Simulation summary

| formula | space group | theory | remark | result |
|---|---|---|---|---|
| Sr$_7$Cu$_8$VO$_{16}$ | Imm2, #44 | r2SCAN+U | - | cell volume (Z = 2) 825.0 Å³; volume per atom 12.89 Å³ |
| NaGeAs | P6$_3$mc, #186 | r²SCAN | - | volume of the unit cell (Z = 2) 140.1 Å³; volume per atom 23.35 Å³ |
| LuInF$_6$ | Pmn2$_1$, #31 | r²SCAN | - | conventional cell volume 184.6 Å³; number of formula units Z 2; volume per atom 11.54 Å³ |
| K$_2$H$_2$TeS | Cm, #8 | HISS | - | cell volume V 307.7 Å³; number of formula units Z 2 |
| ordered Ta$_{1.75}$Nb$_{0.25}$Mo | I4/mmm, #139 | r²SCAN | - | volume of the unit cell (24 atoms) 410.6 Å³ |
| Ru$_2$Ni$_3$Ag | P4/mmm, #123 | LDA | - | unit cell volume (6 atoms) 72.64 Å³ |
| W$_2$Au | C2/m, #12 | r²SCAN | - | conventional cell volume (12 atoms) 197.1 Å³ |
| CoNi$_{12}$Li$_3$ | P4/mmm, #123 | r²SCAN | - | conventional cell volume (Z = 1) 168.6 Å³; volume per atom 10.54 Å³ |
| SrCa$_2$F$_6$ | I4/mmm, #139 | PBE | - | cell volume 267.6 Å³; number of atoms in the cell 18 |
| MnPt$_2$Al | Cmmm, #65 | PBEsol | not the ground state | unit cell volume 113.6 Å³; number of atoms in the cell 8 |
| SrMg6Ni6 | Immm | r²SCAN | - | volume of the conventional unit cell (Z = 2) 410.0 Å³; volume per atom 15.77 Å³ |
| Cd$_2$HgSSe$_2$ | P$\bar{3}$m1, #164 | LDA | - | unit cell volume 125.4 Å³; number of atoms in the cell 6 |